- NbPdPt2 in Pmmn: r²SCAN ρλ product along the least favorable axis 28.0 ×10⁻¹⁶ Ω m²
- Y₂NiRh₄As₃ in P-4m2: r²SCAN ρλ product along the least favorable axis 33.6 ×10⁻¹⁶ Ω m², current spin polarization 29 %
- La₂CuAl in P2₁/m: r²SCAN ρλ product along the least favorable axis 38.3 ×10⁻¹⁶ Ω m²
- Mn₃Ni₂RhAs₃ in Amm2: r²SCAN ρλ product along the least favorable axis 29.9 ×10⁻¹⁶ Ω m²